{"compound": "RuCo6Li13O20", "space_group": "P2, #3", "method": "r2SCAN+U", "total magnetic moment per formula unit [μB]": 3.16}
{"compound": "CuYTe2", "space_group": "P3m1, #156", "method": "HSE06", "total magnetic moment per formula unit [μB]": 0.00}
{"compound": "InZn2Ti3", "space_group": "Cmmm, #65", "method": "r²SCAN", "remark": "another spin order may be lower", "total magnetic moment per formula unit [μB]": 2.99}
{"compound": "GaPt2Cr", "space_group": "P4/mmm, #123", "method": "v2-sregTM", "total magnetic moment per formula unit [μB]": 0.00}
{"compound": "RbCr(CO3)(OH)2", "space_group": "Cmcm, #63", "method": "r2SCAN+U", "total magnetic moment per formula unit [μB]": 0.00}
{"compound": "Co8TeO32S7", "space_group": "Cmm2, #35", "method": "r2SCAN+U", "total magnetic moment per formula unit [μB]": 0.00}
{"compound": "Co4ZnCu3O12", "space_group": "Im-3, #204", "method": "r2SCAN+U", "total magnetic moment per formula unit [μB]": 0.39}
{"compound": "strontium iron tungstate (Sr2FeWO6)", "space_group": "P21/c, #14", "method": "r²SCAN", "total magnetic moment per formula unit [μB]": 0.00}
{"compound": "Co3GeSi5", "space_group": "P4/nmm, #129", "method": "r²SCAN", "total magnetic moment per formula unit [μB]": 0.00}
{"compound": "TlAl3B4O12", "space_group": "R32, #155", "method": "r2SCAN+rVV10", "total magnetic moment per formula unit [μB]": 0.00}
{"compound": "C15 Mo2Zr", "method": "r2SCAN+D3", "total magnetic moment per formula unit [μB]": 0.00}
{"compound": "gold diantimonide (AuSb2)", "space_group": "Pa-3, #205", "method": "r²SCAN", "total magnetic moment per formula unit [μB]": 0.00}
{"compound": "La5C2I9", "space_group": "P-1, #2", "method": "r²SCAN", "total magnetic moment per formula unit [μB]": 0.00}
{"compound": "Pd2MnF6", "space_group": "Pbcn, #60", "method": "r2SCAN+U", "total magnetic moment per formula unit [μB]": 0.00}
{"compound": "CuNi4Ca", "space_group": "P-6m2, #187", "method": "r²SCAN", "total magnetic moment per formula unit [μB]": 1.82}
{"compound": "GaBeAsTe", "space_group": "P3m1, #156", "method": "r2SCAN+rVV10", "total magnetic moment per formula unit [μB]": 0.00}